crystal, symmetry, functional, remark, largest spin moment on one atom [μB]
CoUAs₂, No. 129, HSE06, -, 1.581
FeCa₂O₃, No. 71, r2SCAN+SOC, doubtful, 2.899